Computed values

[r²SCAN+rVV10] orthorhombic KGdZnTe3 (space group Cmcm, orthorhombic): electron effective mass m* = 2.20 mₑ
[DFT-PBEsol] orthorhombic Na2NiCrF7 (space group Imma, orthorhombic), -1% biaxial strain in the (001) plane: electron effective mass m* = 2.45 mₑ
[DFT-r2SCAN] orthorhombic LiGdO2 (space group Pnma, orthorhombic): electron effective mass m* = 1.70 mₑ
[r²SCAN+rVV10] orthorhombic LuTeCl (space group Pmmn, orthorhombic): electron effective mass m* = 0.96 mₑ
[WC] orthorhombic Al3NPAs (space group Imm2, orthorhombic): electron effective mass m* = 0.16 mₑ
[DFT-PBEsol] trigonal ScInPbBr6 (space group P312, trigonal): electron effective mass m* = 2.89 mₑ
[DFT-r2SCAN] TlAl(CO3)2 (space group R-3): electron effective mass m* = 0.99 mₑ
[TASK] Ge2Bi2Se5, ultrathin sheet: electron effective mass m* = 0.14 mₑ